First-principles data

PBEsol on HSE06 bands + spin-orbit coupling gives electrons in the conduction band of scheelite SrWO4 (No. 88) (remark: The conductivity mass isn't shown to be converged with the carriers' mesh of wavevectors; Along at least one direction, the mobility isn't converged; The power factor isn't converged with the carriers' mesh of wavevectors; At their thermal speed the carriers would travel less than 0.5 nm between collisions, so transport in bands, which the calculation assumes, doesn't hold) an effective density of states N_eff at 300 K of 18 ×10¹⁹ per cm³, a modelled thermoelectric power at 1 × 10¹⁸ carriers/cm³ and 300 K of -610 μV/K, an ion-clamped dielectric constant of 3.20, a static dielectric constant of 9.3 and a highest phonon energy ħω_max of 114 meV.